Calculated properties

Within PET-OMat-S (machine-learned potential), ordered ScTe1.75Se0.25 [No. 1] is found to have a unit cell volume of 364.3 Å³ and a number of atoms in the cell of 12.
Within DFT (r2SCAN), NbWMo2Si2Ge6 [Imm2] is found to have a unit cell volume of 358.2 Å³ and a number of atoms in the cell of 24.